According to r²SCAN, Zn3Ga2Al2 (space group P-1) has an elastic stiffness constant C24 of -0.3 GPa, an elastic stiffness constant C25 of 0.5 GPa, an elastic stiffness constant C26 of 13.6 GPa, an elastic stiffness constant C34 of 0.3 GPa, an elastic stiffness constant C35 of 0.3 GPa and an elastic stiffness constant C36 of 11.4 GPa.